{"compound": "La3SbP2", "space_group": "Immm", "method": "r2SCAN+rVV10", "energy above hull [meV/atom]": 45, "cohesive energy [eV/atom]": 5.44, "states at Fermi level [per eV per atom]": 0.06, "unenhanced Sommerfeld coefficient [mJ/(mol K²)]": 0.78, "density [g/cm³]": 5.54, "formation energy with spin-orbit coupling [eV/atom]": -1.678}
{"compound": "Zr2NiAl", "space_group": "P-1", "method": "r²SCAN", "energy above hull [meV/atom]": 56, "cohesive energy [eV/atom]": 5.37, "states at Fermi level [per eV per atom]": 0.72, "unenhanced Sommerfeld coefficient [mJ/(mol K²)]": 6.76, "density [g/cm³]": 6.22}
{"compound": "Rh4ZnGa3", "space_group": "Pmmm", "method": "r²SCAN", "energy above hull [meV/atom]": 8, "cohesive energy [eV/atom]": 4.69, "states at Fermi level [per eV per atom]": 0.18, "unenhanced Sommerfeld coefficient [mJ/(mol K²)]": 3.36, "density [g/cm³]": 10.61}
{"compound": "YRh5In4", "space_group": "P4/mmm", "method": "r²SCAN", "energy above hull [meV/atom]": 67, "cohesive energy [eV/atom]": 4.67, "states at Fermi level [per eV per atom]": 0.55, "unenhanced Sommerfeld coefficient [mJ/(mol K²)]": 13.0, "density [g/cm³]": 10.31}
{"compound": "LaGa3", "space_group": "P63/mmc", "method": "r²SCAN", "energy above hull [meV/atom]": 27, "cohesive energy [eV/atom]": 3.77, "states at Fermi level [per eV per atom]": 0.30, "unenhanced Sommerfeld coefficient [mJ/(mol K²)]": 2.84, "density [g/cm³]": 6.68}
{"compound": "La2TiPd9", "space_group": "P4/mmm", "method": "r²SCAN", "energy above hull [meV/atom]": 21, "cohesive energy [eV/atom]": 4.87, "states at Fermi level [per eV per atom]": 0.26, "unenhanced Sommerfeld coefficient [mJ/(mol K²)]": 7.3, "density [g/cm³]": 10.3}
{"compound": "AuSnSe2", "space_group": "R-3m", "method": "r2SCAN+rVV10", "energy above hull [meV/atom]": 195, "cohesive energy [eV/atom]": 3.31, "states at Fermi level [per eV per atom]": 0.45, "unenhanced Sommerfeld coefficient [mJ/(mol K²)]": 4.24, "density [g/cm³]": 6.78, "formation energy with spin-orbit coupling [eV/atom]": -0.121}
{"compound": "C12H2AgCl2N4", "space_group": "P2/c", "method": "r2SCAN+rVV10", "energy above hull [meV/atom]": 454, "cohesive energy [eV/atom]": 5.55, "states at Fermi level [per eV per atom]": 0.09, "unenhanced Sommerfeld coefficient [mJ/(mol K²)]": 4.6, "density [g/cm³]": 2.41}
{"compound": "La4SiTe2S", "space_group": "P2/m", "method": "r2SCAN+rVV10", "energy above hull [meV/atom]": 11, "cohesive energy [eV/atom]": 5.51, "states at Fermi level [per eV per atom]": 0.42, "unenhanced Sommerfeld coefficient [mJ/(mol K²)]": 7.92, "density [g/cm³]": 5.88, "formation energy with spin-orbit coupling [eV/atom]": -1.785}
{"compound": "Mg5Pt2Ga5", "space_group": "C2/m", "method": "r²SCAN", "energy above hull [meV/atom]": 63, "cohesive energy [eV/atom]": 3.29, "states at Fermi level [per eV per atom]": 0.27, "unenhanced Sommerfeld coefficient [mJ/(mol K²)]": 7.7, "density [g/cm³]": 6.59, "formation energy with spin-orbit coupling [eV/atom]": -0.442}
{"compound": "La8CoIrAu2", "space_group": "P2/m", "method": "r²SCAN", "energy above hull [meV/atom]": 91, "cohesive energy [eV/atom]": 4.60, "states at Fermi level [per eV per atom]": 1.12, "unenhanced Sommerfeld coefficient [mJ/(mol K²)]": 31.6, "density [g/cm³]": 7.66, "formation energy with spin-orbit coupling [eV/atom]": -0.435}
{"compound": "Ba3NiSn4", "space_group": "Pmmn", "method": "r²SCAN", "energy above hull [meV/atom]": 122, "cohesive energy [eV/atom]": 3.55, "states at Fermi level [per eV per atom]": 0.68, "unenhanced Sommerfeld coefficient [mJ/(mol K²)]": 12.80, "density [g/cm³]": 5.95, "formation energy with spin-orbit coupling [eV/atom]": -0.575}
{"compound": "ZrIr2Zn", "space_group": "P4/mmm", "method": "r²SCAN", "energy above hull [meV/atom]": 37, "cohesive energy [eV/atom]": 6.05, "states at Fermi level [per eV per atom]": 0.40, "unenhanced Sommerfeld coefficient [mJ/(mol K²)]": 3.76, "density [g/cm³]": 14.31, "formation energy with spin-orbit coupling [eV/atom]": -0.681}
{"compound": "NbV2W2", "space_group": "R-3m", "method": "r²SCAN", "energy above hull [meV/atom]": 74, "cohesive energy [eV/atom]": 6.36, "states at Fermi level [per eV per atom]": 1.07, "unenhanced Sommerfeld coefficient [mJ/(mol K²)]": 12.60, "density [g/cm³]": 12.24, "formation energy with spin-orbit coupling [eV/atom]": -0.003}
{"compound": "Ti2Zn3Ga", "space_group": "Pmm2", "method": "r²SCAN", "energy above hull [meV/atom]": 43, "cohesive energy [eV/atom]": 3.09, "states at Fermi level [per eV per atom]": 0.54, "unenhanced Sommerfeld coefficient [mJ/(mol K²)]": 7.68, "density [g/cm³]": 6.68}
{"compound": "BaPtGe", "space_group": "Pnma", "method": "r²SCAN", "energy above hull [meV/atom]": 114, "cohesive energy [eV/atom]": 4.77, "states at Fermi level [per eV per atom]": 0.22, "unenhanced Sommerfeld coefficient [mJ/(mol K²)]": 1.56, "density [g/cm³]": 8.18, "formation energy with spin-orbit coupling [eV/atom]": -0.888}
{"compound": "Pd2AgBi", "space_group": "Fm-3m", "method": "r²SCAN", "energy above hull [meV/atom]": 17, "cohesive energy [eV/atom]": 3.53, "states at Fermi level [per eV per atom]": 0.34, "unenhanced Sommerfeld coefficient [mJ/(mol K²)]": 3.20, "density [g/cm³]": 12.1, "formation energy with spin-orbit coupling [eV/atom]": -0.133}
{"compound": "MgTi2In3", "space_group": "P4/mmm", "method": "r²SCAN", "energy above hull [meV/atom]": 44, "cohesive energy [eV/atom]": 3.23, "states at Fermi level [per eV per atom]": 0.50, "unenhanced Sommerfeld coefficient [mJ/(mol K²)]": 7.14, "density [g/cm³]": 6.42}
{"compound": "La2Pt4B", "space_group": "P21/m", "method": "r²SCAN", "energy above hull [meV/atom]": 16, "cohesive energy [eV/atom]": 6.31, "states at Fermi level [per eV per atom]": 0.34, "unenhanced Sommerfeld coefficient [mJ/(mol K²)]": 5.60, "density [g/cm³]": 12.5, "formation energy with spin-orbit coupling [eV/atom]": -1.022}
{"compound": "La4NiSn", "space_group": "P21/m", "method": "r²SCAN", "energy above hull [meV/atom]": 41, "cohesive energy [eV/atom]": 4.38, "states at Fermi level [per eV per atom]": 0.68, "unenhanced Sommerfeld coefficient [mJ/(mol K²)]": 9.54, "density [g/cm³]": 6.55, "formation energy with spin-orbit coupling [eV/atom]": -0.446}
{"compound": "NiRu", "space_group": "Pmmn", "method": "r²SCAN", "energy above hull [meV/atom]": 113, "cohesive energy [eV/atom]": 5.36, "states at Fermi level [per eV per atom]": 0.97, "unenhanced Sommerfeld coefficient [mJ/(mol K²)]": 4.58, "density [g/cm³]": 10.94}
{"compound": "Sr12MgAu5", "space_group": "Immm", "method": "r²SCAN", "energy above hull [meV/atom]": 44, "cohesive energy [eV/atom]": 2.71, "states at Fermi level [per eV per atom]": 0.82, "unenhanced Sommerfeld coefficient [mJ/(mol K²)]": 34.9, "density [g/cm³]": 5.03, "formation energy with spin-orbit coupling [eV/atom]": -0.467}
{"compound": "Mg8Pt2Ga", "space_group": "C2/m", "method": "r²SCAN", "energy above hull [meV/atom]": 20, "cohesive energy [eV/atom]": 3.01, "states at Fermi level [per eV per atom]": 0.29, "unenhanced Sommerfeld coefficient [mJ/(mol K²)]": 7.6, "density [g/cm³]": 5.20, "formation energy with spin-orbit coupling [eV/atom]": -0.461}
{"compound": "CaBiOsO6", "space_group": "P-31c", "method": "r²SCAN", "energy above hull [meV/atom]": 15, "cohesive energy [eV/atom]": 4.92, "states at Fermi level [per eV per atom]": 0.37, "unenhanced Sommerfeld coefficient [mJ/(mol K²)]": 7.92, "density [g/cm³]": 7.10, "formation energy with spin-orbit coupling [eV/atom]": -1.591}
{"compound": "Ba2MgZn3Ge4", "space_group": "P-4m2", "method": "r²SCAN", "energy above hull [meV/atom]": 8, "cohesive energy [eV/atom]": 3.04, "states at Fermi level [per eV per atom]": 0.26, "unenhanced Sommerfeld coefficient [mJ/(mol K²)]": 6.1, "density [g/cm³]": 5.85}
{"compound": "ZrNb3Sn2C2", "space_group": "P3m1", "method": "r²SCAN", "energy above hull [meV/atom]": 8, "cohesive energy [eV/atom]": 6.42, "states at Fermi level [per eV per atom]": 0.51, "unenhanced Sommerfeld coefficient [mJ/(mol K²)]": 9.52, "density [g/cm³]": 8.01, "formation energy with spin-orbit coupling [eV/atom]": -0.578}
{"compound": "Ba2NiAuAs2", "space_group": "P-6m2", "method": "r2SCAN+rVV10", "energy above hull [meV/atom]": 79, "cohesive energy [eV/atom]": 4.13, "states at Fermi level [per eV per atom]": 0.40, "unenhanced Sommerfeld coefficient [mJ/(mol K²)]": 5.70, "density [g/cm³]": 7.37, "formation energy with spin-orbit coupling [eV/atom]": -0.917}
{"compound": "TaNiCuAl", "space_group": "F-43m", "method": "r²SCAN", "energy above hull [meV/atom]": 85, "cohesive energy [eV/atom]": 5.31, "states at Fermi level [per eV per atom]": 0.43, "unenhanced Sommerfeld coefficient [mJ/(mol K²)]": 4.08, "density [g/cm³]": 10.21, "formation energy with spin-orbit coupling [eV/atom]": -0.283}
{"compound": "Mn2FeB2", "space_group": "Cmmm", "method": "r²SCAN", "energy above hull [meV/atom]": 67, "cohesive energy [eV/atom]": 5.01, "states at Fermi level [per eV per atom]": 0.42, "unenhanced Sommerfeld coefficient [mJ/(mol K²)]": 4.95, "density [g/cm³]": 6.86}
{"compound": "LiPu4Tl5", "space_group": "P4/mmm", "method": "r²SCAN", "energy above hull [meV/atom]": 1, "cohesive energy [eV/atom]": 2.77, "states at Fermi level [per eV per atom]": 1.09, "unenhanced Sommerfeld coefficient [mJ/(mol K²)]": 25.8, "density [g/cm³]": 12.83, "formation energy with spin-orbit coupling [eV/atom]": -0.294}
{"compound": "Y6GeAs2Te3", "space_group": "C2/m", "method": "r2SCAN+rVV10", "energy above hull [meV/atom]": 4, "cohesive energy [eV/atom]": 5.32, "states at Fermi level [per eV per atom]": 0.33, "unenhanced Sommerfeld coefficient [mJ/(mol K²)]": 9.4, "density [g/cm³]": 5.86, "formation energy with spin-orbit coupling [eV/atom]": -1.668}
{"compound": "YMg14Ti", "space_group": "Pm", "method": "r²SCAN", "energy above hull [meV/atom]": 53, "cohesive energy [eV/atom]": 2.02, "states at Fermi level [per eV per atom]": 0.38, "unenhanced Sommerfeld coefficient [mJ/(mol K²)]": 14.4, "density [g/cm³]": 2.16}